First-principles data

## triclinic LaCuFeO6 (No. 1)
r2SCAN+U results
mean Bader basin volume (La): 19.2 Å³
mean Bader basin volume (Cu): 10.7 Å³
mean Bader basin volume (Fe): 8.8 Å³
mean Bader basin volume (O): 14.3 Å³

## rhombohedral Ca2N (No. 166)
r2SCAN+rVV10 results
mean Bader basin volume (Ca): 24.5 Å³
mean Bader basin volume (N): 22.1 Å³

## monoclinic C14H10HgN6S2 (No. 15)
r2SCAN+rVV10 results
mean Bader basin volume (Hg): 24.6 Å³
mean Bader basin volume (C): 10.3 Å³
mean Bader basin volume (N): 16.7 Å³
mean Bader basin volume (H): 6.2 Å³
mean Bader basin volume (S): 29.7 Å³

## triclinic ZrTl4S4 (No. 2)
r2SCAN+rVV10 results
mean Bader basin volume (Tl): 29.7 Å³
mean Bader basin volume (Zr): 12.8 Å³
mean Bader basin volume (S): 26.4 Å³

## orthorhombic FeB (No. 63)
r2SCAN results
mean Bader basin volume (Fe): 8.8 Å³
mean Bader basin volume (B): 7.3 Å³

## Th6Mn23-type Fe23Y6
r2SCAN results
mean Bader basin volume (Y): 16.2 Å³
mean Bader basin volume (Fe): 15.0 Å³

## tetragonal Sn6Au3La2 (No. 107)
r2SCAN results
mean Bader basin volume (La): 23.6 Å³
mean Bader basin volume (Au): 25.1 Å³
mean Bader basin volume (Sn): 27.2 Å³

## orthorhombic Pt3CdO6 (No. 65)
r2SCAN results
mean Bader basin volume (Cd): 13.6 Å³
mean Bader basin volume (Pt): 14.4 Å³
mean Bader basin volume (O): 10.1 Å³